First-principles data

compound & theory & remark & result \\
\hline
VIr$_3$(100) on Sr$_2$Ta$_2$O$_7$(010) & r²SCAN+rVV10 & this method failed a lab check: work of separation & work of separation (WoS) 1.59 J/m2 \\
Fd-3m LaNi2(110) on P21/c As2Se3(010) & r²SCAN+rVV10 & this method failed a lab check: work of separation & work of separation (WoS) 1.86 J/m2 \\
P-62m CaP(10-10) on Ibam SiSe2(110) & r²SCAN+rVV10 & - & work of separation (WoS) 0.479 J/m2; closest atomic contact across the interface 2.93 angstrom; interfacial dipole -0.779 eV \\
Pm-3m HoHg(110) on P21/m ZrSe3(001) & r²SCAN+rVV10 & this method failed a lab check: work of separation & work of separation (WoS) 2.02 J/m2 \\